Calculated properties

compound  symmetry  method  volume of the unit cell (16 atoms) [Å³]
monoclinic InGa3P4  Cm  GFN1-xTB (tight binding)  370.7